Computed values

* Pd6MnW (P4/mmm, tetragonal): DFT-r2SCAN mean imaginary part of the interband dielectric function from 800 to 2500 nm 47
* Nb4InGeC2 (P-6m2): DFT-r2SCAN mean imaginary part of the interband dielectric function from 800 to 2500 nm 37
* AlInSe2 (I4/mcm, tetragonal): r²SCAN+rVV10 mean imaginary part of the interband dielectric function from 800 to 2500 nm 6.3
* Rh4Mn3Si (I4/mmm, tetragonal): DFT-r2SCAN mean imaginary part of the interband dielectric function from 800 to 2500 nm 30
* Al2Pd4ZrHf (P-6m2, hexagonal): DFT-r2SCAN mean imaginary part of the interband dielectric function from 800 to 2500 nm 21
* Mn4Ti5 (P-3m1, trigonal): DFT-r2SCAN mean imaginary part of the interband dielectric function from 800 to 2500 nm 41
* SnY2P (R-3m, rhombohedral): r²SCAN+rVV10 mean imaginary part of the interband dielectric function from 800 to 2500 nm 23
* TaRhGa (P-6m2): DFT-r2SCAN mean imaginary part of the interband dielectric function from 800 to 2500 nm 9.8
* Al5IrRh4 (P4/mmm, tetragonal): DFT-r2SCAN mean imaginary part of the interband dielectric function from 800 to 2500 nm 21
* SnAuTi4C2 (P-6m2, hexagonal): DFT-r2SCAN mean imaginary part of the interband dielectric function from 800 to 2500 nm 39
* Pd2Hf3Si3 (Cmcm, orthorhombic): DFT-r2SCAN mean imaginary part of the interband dielectric function from 800 to 2500 nm 25
* GaZn2Te4 (I-42m, tetragonal): r²SCAN+rVV10 mean imaginary part of the interband dielectric function from 800 to 2500 nm 6.0
* Ti2Co3Ni3 (Pmmm): DFT-r2SCAN mean imaginary part of the interband dielectric function from 800 to 2500 nm 29
* RhLaSe (P3m1, trigonal): DFT-r2SCAN mean imaginary part of the interband dielectric function from 800 to 2500 nm 10
* Nb2Ta2SrO6 (P4/mmm, tetragonal): DFT-r2SCAN mean imaginary part of the interband dielectric function from 800 to 2500 nm 6.1
* LaCr2P2 (I4/mmm): DFT-r2SCAN mean imaginary part of the interband dielectric function from 800 to 2500 nm 19